PBEsol gives SrHN [I4mm] a unit cell volume (Z = 2) of 84.03 Å³.